| Crystal | Space group | Functional | Cell volume V (Z = 1) [Å³] | Volume per atom [Å³] |
|---|---|---|---|---|
| AgBiF4 | P4/mmm | LDA | 85.46 | 14.24 |